## V<sub>3</sub>Cd<sub>2</sub>O<sub>8</sub> [C2/m]
SCAN+rVV10 results
remark: another spin order may be lower
net magnetic moment: 3.00 μB per formula unit

## red copper oxide [C2/m]
r2SCAN+U results
total magnetic moment per formula unit: 0.00 μB

## tetragonal CePdAl3
r2SCAN results
total magnetic moment: 0.00 μB per formula unit

## KYCoCl6 [P312]
r2SCAN results
remark: another spin order may be lower
magnetic moment per formula unit: 3.00 μB

## Pt3TlAs [P4/nmm]
r2SCAN+rVV10 results
total spin moment per formula unit: 0.00 μB

## MnMo<sub>6</sub>Se<sub>8</sub> [R-3]
PBE results
remark: other calculations of this phase find no net moment
magnetic moment: 4.44 μB/formula unit

## Al<sub>17</sub>BeFe<sub>9</sub> [P4/mmm]
r2SCAN results
total spin moment: 0.20 μB per formula unit

## Zn4In2As3I5 [Amm2]
r2SCAN+rVV10 results
magnetic moment per formula unit: 0.00 μB

## Ge4ZrNbTi2O16 [I222]
HSE06 results
remark: another spin order may be lower
net magnetic moment: 1.00 μB per formula unit

## Co<sub>4</sub>CaAs<sub>3</sub> [P4/mmm]
r2SCAN results
magnetic moment: 0.00 μB/formula unit

## Na2S2 [Pnnm]
r2SCAN results
total spin moment: 0.00 μB per formula unit

## perovskite RuYO<sub>3</sub>
r2SCAN+rVV10 results
net magnetic moment: 0.00 μB/formula unit

## GaCo<sub>4</sub>Pt<sub>4</sub> [I4/mmm]
r2SCAN results
net magnetic moment: 8.63 μB per formula unit

## Al<sub>2</sub>NiLu [Cmcm]
r2SCAN results
net magnetic moment: 0.00 μB per formula unit

## Sr2Au3Cd [Cm]
r2SCAN results
total spin moment per formula unit: 0.00 μB

## FeScBi<sub>2</sub>O<sub>6</sub> [Cm]
WC results
remark: another spin order may be lower
total magnetic moment per formula unit: 4.97 μB

## SnCdAg<sub>2</sub>Se<sub>3</sub>S [Cm]
r2SCAN results
magnetic moment: 0.00 μB per formula unit

## Zn<sub>2</sub>HgS<sub>3</sub> [Cc]
r2SCAN results
net magnetic moment: 0.00 μB per formula unit

## Nb<sub>2</sub>Ti<sub>7</sub>C<sub>6</sub>Sb<sub>2</sub> [C2/m]
r2SCAN results
magnetic moment: 0.00 μB per formula unit

## BeOs<sub>3</sub>Sc<sub>3</sub>Si<sub>2</sub> [P-62m]
r2SCAN results
total spin moment per formula unit: 0.00 μB

## V<sub>2</sub>CoS<sub>6</sub> [C2/m]
rVV10+SOC results
remark: other calculations of this phase find no net moment
total spin moment: 0.99 μB per formula unit

## IrSbP [P2<sub>1</sub>3]
r2SCAN results
magnetic moment: 0.00 μB per formula unit

## Rb4IrO4 [I4/m]
LDA results
remark: not the ground state
magnetic moment: 3.00 μB per formula unit

## Zr<sub>4</sub>HfC<sub>4</sub> [C2/m]
r2SCAN results
net moment per formula unit: 0.00 μB